DFT results

* tetragonal K2HfI2Br4 (space group I4/mmm): r2SCAN+rVV10 K 3p electron count per atom (filled states) 6.0, mean energy of the filled potassium 3p states measured from the valence band edge -12.92 eV, Hf 5d electron count per atom (filled states) 2.6, I 5p electron count per atom (filled states) 5.4, mean energy of the filled iodine 5p states measured from the valence band edge -1.23 eV, Br 4p electron count per atom (filled states) 5.4
* Li2PuSbSe4 (space group P2/m): r²SCAN magnitude of ms(Pu) with SOC 4.62 μ_B
* Hf3ZrP4 (space group P3m1): r²SCAN V/N 18.1 Å3/atom
* monoclinic GdMnTeO6 (space group C2/c): r2SCAN+U average Bader volume of Gd 15.1 Å³, average Bader volume of Mn 7.9 Å³, average Bader volume of Te 8.4 Å³, average Bader volume of O 13.9 Å³